| crystal | symmetry | theory | energy above hull [meV/atom] | cohesive energy [eV/atom] | density [g/cm³] | formation energy with spin-orbit coupling [eV/atom] |
|---|---|---|---|---|---|---|
| HgAgKBr4 | P2_1/m | r²SCAN+rVV10 | 56 | 2.42 | 5.20 | -0.877 |